| formula | space group | system | theory | remark | result |
|---|---|---|---|---|---|
| LiMoOsAl | F-43m | +1.2% biaxial strain in the (001) plane | r2SCAN+SOC | - | DOS within ~0.2 eV of E_F 0.106 states/eV per atom; total energy per atom referenced to zero strain 3.362 meV per atom; mean in-plane stress (negative in compression) 3.254 GPa |
| Ga2Te2Se | Cc | - | r2SCAN+rVV10 | without LO-TO splitting | maximum zone-center phonon frequency (no LO-TO splitting) 273 cm-1 |